## ZrCoRhIn (F-43m)
DFT (r2SCAN) results
real permittivity ε′ at 633 nm: 12
imaginary dielectric function ε_2(633 nm): 17